Computed values

According to r2SCAN+rVV10, tetragonal RbRh$_2$P$_2$ (space group P4/mmm) has a unit cell volume of 99.65 Å³ and a number of atoms in the cell of 5.

According to GGA-PBEsol, HT-TiPtGe (space group Pnma) has a unit cell volume of 183.2 Å³, a number of atoms in the cell of 12 and a volume per atom of 15.27 Å³.